Simulation summary

formula & symmetry & method & photon energy hν at the 1 per micron onset of direct absorption [eV] & theoretical offset of the absorption onset above the band gap [eV] & photon energy hν at the 10 per micron onset of direct absorption [eV] & direct-transition absorption coefficient α(589 nm) [per μm] & ideal PCE at 0.5 μm absorber thickness (direct transitions only) [%] \\
\hline
Ba3Sc2O5Br2 & I4/mmm & r²SCAN+rVV10 shifted to the HSE06 gap & 5.48 & 0.24 & 5.99 & 0.00 & 0.0 \\